Diffusion of interstitial As in silicon carbide (3C, charge state +1, unpaired electrons: 2) was studied in CCSD(T) embedded in RPA+ (remark: If the spin changes on the way, to 0 unpaired electrons, the barrier in r2SCAN could be as low as 3.18 eV; If the spin changes on the way, to 0 unpaired electrons, the barrier in HSE06 could be as low as 3.10 eV; The program warned of lost_moment; The region's orbitals weren't clearly set apart from the rest in both structures, so the two regions may not be alike; this method missed its lab check), where its migration energy barrier for 3D percolation equals 3.09 eV. Within r2SCAN+rVV10 on a learned potential's paths, Eu vacancy (Va_Eu) diffusion in hexagonal EuIn2P2 [P63/mmc] (path: the easiest) is found to have a migration barrier of 2.03 eV. Diffusion of interstitial H in cubic boron arsenide [F-43m] (zinc-blende, charge state -1) was studied in DFT (r2SCAN), where its migration energy (E_m) for three-dimensional transport equals 1.00 eV. Diffusion of interstitial Ag in cubic yttrium oxide [Ia-3] (bixbyite, charge state +1) was studied in hybrid DFT (HSE06), where its migration energy (E_m) for three-dimensional transport equals 0.47 eV. Diffusion of interstitial Fe in hexagonal zinc oxide [P63mc] (wurtzite, charge state +3, unpaired electrons: 5) was studied in DFT (r2SCAN) (remark: In r2SCAN a form with the displaced host atom further from the guest, or the host further rearranged, lies up to 0.3 eV below the lowest compact form), where its ΔE_m for migration in the (0 0 1) plane equals 1.08 eV and its 3D migration energy E_m (upper bound) equals 1.31 eV. Within DFT (r2SCAN), diffusion of interstitial H in magnesium oxide (rock-salt, charge state +1) (remark: this method missed its lab check) is found to have a migration energy barrier for 3D percolation of 0.34 eV. Ga migration by the interstitial mechanism in ZnSe (zinc-blende, charge +3) was studied in RPA+ on r2SCAN's orbitals (remark: this method missed its lab check), where its migration energy barrier for 3D percolation equals 2.00 eV. Diffusion of interstitial Au in hafnium oxide (polar orthorhombic, charge state +3) was studied in RPA+ on r2SCAN's orbitals (remark: this method missed its lab check), where its activation energy for migration along [0 0 1] equals 1.92 eV. Sr vacancy (Va_Sr) diffusion in trigonal SrRu2O6 [P-31m] (ion charge: 2, path: the easiest) was studied in r2SCAN on a learned potential's paths, where its migration barrier equals 2.14 eV. Diffusion of O-site N via O vacancies in tetragonal titanium dioxide [P42/mnm] (rutile, charge state +1) was studied in DFT (r2SCAN) (remark: The test that the top is a first-order saddle didn't settle), where its migration energy (E_m) for three-dimensional transport equals 1.37 eV and its highest saddle-point energy for solute jumps equals 1.30 eV. Within DFT (r2SCAN), diffusion of interstitial Zr in alumina (corundum, charge state +2) (remark: this method missed its lab check) is found to have an activation energy for migration along [0 0 1] of 2.94 eV. Diffusion of interstitial Mn in monoclinic zirconia [P21/c] (monoclinic, charge state +2, unpaired electrons: 3) was studied in DFT (r2SCAN) (remark: If the spin changes on the way, to 5 unpaired electrons, the barrier in r2SCAN could be as low as 2.84 eV; If the spin changes on the way, to 5 unpaired electrons, the barrier in HSE06 could be as low as 2.46 eV), where its migration barrier E_m in the [1 0 1] direction equals 3.13 eV and its 3D migration energy E_m (upper bound) equals 3.51 eV. Within HSE06 on a learned potential's paths, La migration by the vacancy mechanism in orthorhombic LaInO3 [Pnma] (charge: 3, path: the easiest) is found to have a migration barrier of 2.97 eV. Pd migration by the interstitial mechanism in Cu2O [Pn-3m] (cuprite, charge 0) was studied in hybrid DFT (HSE06), where its migration energy (E_m) for three-dimensional transport equals 0.27 eV. Within RPA+ on r2SCAN's orbitals, Sb migration by the interstitial mechanism in GaN (wurtzite, charge -1) (remark: In r2SCAN a form with the displaced host atom further from the guest, or the host further rearranged, lies up to 0.3 eV below the lowest compact form; this method missed its lab check) is found to have a ΔE_m for migration in the (0 0 1) plane of 2.00 eV. Zn vacancy (Va_Zn) diffusion in orthorhombic Ba2Zn3 [Immm] (path: the easiest) was studied in r2SCAN on a learned potential's paths, where its migration barrier equals 0.69 eV.